Simulation summary

andalusite (Al2SiO5) by r²SCAN+rVV10 -> total spin moment 0.00 μB/formula unit
SrRh2Si2 [I4/mmm, tetragonal] by DFT (r2SCAN) -> net magnetic moment 0.00 μB per formula unit
Ca2ZnP2 [Cmc21, orthorhombic] by DFT (PBEsol) -> total magnetic moment 0.00 μB per formula unit
LiTi3S6 [P-3m1] by r²SCAN+rVV10 -> total magnetic moment 0.00 μB per formula unit
Na2Fe5O8 [C2, monoclinic] by DFT (r2SCAN) -> total magnetic moment 4.00 μB per formula unit
HfMnSe4 [C2/m, monoclinic] by optPBE-vdW (remark: another spin order may be lower) -> net magnetic moment 3.03 μB per formula unit
Ti2Se3 [Cc, monoclinic] by DFT (r2SCAN) -> net magnetic moment 0.00 μB per formula unit
Y4GaS2 [Cmcm, orthorhombic] by DFT (r2SCAN) -> total magnetic moment per formula unit 0.2 μB
C20H24CuN18O8 [P-1, triclinic] by r²SCAN+rVV10 -> total magnetic moment 1.00 μB per formula unit
Ca2Co3Au [R-3m, rhombohedral] by r²SCAN+rVV10 (remark: another spin order may be lower) -> net moment 3.92 μB/formula unit
Y3Si5ON9 [Pbcm, orthorhombic] by r²SCANh -> magnetic moment per formula unit 0.00 μB
Ba2Ca3O5 [P21/m, monoclinic] by DFT (r2SCAN) -> net moment 0.00 μB/formula unit